Calculated properties

1. CsK2Cl3 (P-3m1): PET-MAD-S 1.6+D3(BJ) (machine-learned potential) min. optical phonon freq. at Γ (imag. as negative) 58.79 cm⁻¹
2. Cd₄SSeTe₂ (P3m1, trigonal): PBEsol+D3(BJ) min. optical phonon freq. at Γ (imag. as negative) 16.89 cm⁻¹